Calculated properties

1. C20H28N6O6 (P-1, #2): r2SCAN+rVV10 energy above hull 157 meV/atom, cohesive energy 4.73 eV/atom, density 1.47 g/cm³
2. CuCdAlS3 (Cm, #8), (0 1 0) facet, 5.7 Å thick film: GGA-PBEsol surface electron affinity 4.28 eV
3. Ba3Ca2Si2N6 (C2/c, #15), Ba_Ca defect, defect formation energy minimized over growth conditions: r2SCAN with HSE06 band edges formation energy with Fermi level at valence band top (charge -1) 3.15 eV, formation energy with Fermi level at valence band top (charge -2) 6.39 eV
4. cubic ZrO2(110)/cubic RbMnF3(110) heterojunction: r2SCAN+rVV10 with HSE06 band edges valence offset (film less substrate) -0.232 eV, conduction offset (film less substrate) -0.723 eV
5. TiRh7 (Fm-3m, #225): r²SCAN bulk modulus 268 GPa
6. KFeTi2O6 (C2/c, #15): r2SCAN+U distance to the next valence band of its spin 0.00 eV
7. Mg4ZnO5 (Immm), at 2 GPa: r²SCAN lattice constant a 2.969 Å, lattice constant b 4.195 Å, lattice constant c 14.84 Å, density 4.360 g/cm³, mean distance to the nearest neighbour 2.088 Å, shortest distance from Mg to its first shell of neighbours 2.077 Å
8. Sb2O2(CO3) (Cm, #8): r2SCAN+rVV10 and r2SCAN elastic constant (C44) 14.8 GPa, elastic constant (C55) 20.1 GPa, elastic constant (C66) 27.8 GPa, elastic constant (C15) 2.6 GPa, elastic constant (C25) -2.3 GPa, elastic constant (C35) 11.4 GPa